First-principles data

With DFT-r2SCAN, we obtain for Sr3LaWN5 (space group Pna21) a formation energy per atom of -1.21 eV atom⁻¹.
With SevenNet-0 (machine-learned potential), we obtain for ScInCO (space group R-3m) a formation energy per atom of -1.06 eV atom⁻¹.
With r2SCAN+U, we obtain for monoclinic Co3 K8 O8 (space group C2/m) a formation energy per atom of -1.42 eV atom⁻¹.
Calculations on orthorhombic Al2 O5 Zr1 (space group Cmcm) with DFT-HSE06 yield a formation energy per atom of -3.23 eV atom⁻¹.
With DFT-r2SCAN, we obtain for trigonal Ag5 Au2 C2 Ti3 (space group P-3m1) a formation energy per atom of -0.44 eV atom⁻¹.
Calculations on rhombohedral Co1 Cu3 Pt3 (space group R3m) with MACE-MPA-0 (machine-learned potential) yield a formation energy per atom of 0.04 eV atom⁻¹.
Calculations on monoclinic Ni1 Si4 Ta2 Ti1 (space group Pm) with GAM (remark: doubtful: it includes the strain energy of another functional's geometry) yield a formation energy per atom of -0.70 eV atom⁻¹.
With PBE0, we obtain for monoclinic Ba7 O16 V1 (space group Cm) a formation energy per atom of -1.92 eV atom⁻¹.
With r2SCAN+rVV10, we obtain for triclinic C₁₃H₁₁NO₅S (space group P-1) a formation energy per atom of -0.28 eV atom⁻¹.
Calculations on monoclinic Pd1 Pt5 (space group C2/m) with DFT-PBEsol yield a formation energy per atom of -0.02 eV atom⁻¹.
Calculations on orthorhombic Al1 In1 La1 (space group Pnma) with DFT-r2SCAN yield a formation energy per atom of -0.57 eV atom⁻¹.
With DFT-r2SCAN, we obtain for tetragonal Ni2 Pt1 Sc1 (space group P4/mmm) a formation energy per atom of -0.68 eV atom⁻¹.